- MgMn₆SiO₁₂ [I4₁/acd]: r²SCAN+U energy above the ground-state hull 0.0 meV per atom, ρ 4.60 g/cm3